Crystal  Space group  Functional  Result
VWP4  Cm  r²SCAN  principal EFG component V_zz at the V site 2.99 ×10²¹ V/m²; EFG asymmetry parameter η at the V site 0.45; absolute value of the nuclear quadrupole coupling constant of vanadium 3.76 MHz; highest V NQR frequency 0.788 MHz; principal EFG component V_zz at the W site 16.0 ×10²¹ V/m²; EFG asymmetry parameter η at the W site 0.28
VZnSn4  P4/mcc  r²SCAN  principal EFG component V_zz at the V site -4.59 ×10²¹ V/m²; EFG asymmetry parameter η at the V site 0.00; absolute value of the nuclear quadrupole coupling constant of vanadium 5.77 MHz; highest V NQR frequency 1.24 MHz; principal EFG component V_zz at the Zn site -0.42 ×10²¹ V/m²; EFG asymmetry parameter η at the Zn site 0.00
MgZrAu4  C2/m  r²SCAN  principal EFG component V_zz at the Mg site 0.41 ×10²¹ V/m²; EFG asymmetry parameter η at the Mg site 0.93; absolute value of the nuclear quadrupole coupling constant of magnesium 1.95 MHz; highest Mg NQR frequency 0.522 MHz; principal EFG component V_zz at the Zr site 3.26 ×10²¹ V/m²; EFG asymmetry parameter η at the Zr site 0.60
SrYIn  Pnma  r²SCAN  principal EFG component V_zz at the In site -2.92 ×10²¹ V/m²; EFG asymmetry parameter η at the In site 0.65; absolute value of the nuclear quadrupole coupling constant of indium 54.6 MHz; highest In NQR frequency 8.78 MHz